r2SCAN predicts that BaSr3Mn2Ti2O12 (Pmmm) has a magnetic moment per formula unit of 0.00 μB. r2SCAN gives cubic Ru2CoSn (Pm-3m, No. 221) (remark: another spin order may be lower) a total magnetic moment of 3.75 μB/formula unit. r2SCAN gives triclinic SrCuC (P1, No. 1) (remark: the magnetic order is undecided) a total magnetic moment of 0.0 μB/formula unit. r2SCAN predicts that Sr4Cr3O10 (I4/mmm) (remark: not the ground state) has a magnetic moment of 6.00 μB/formula unit.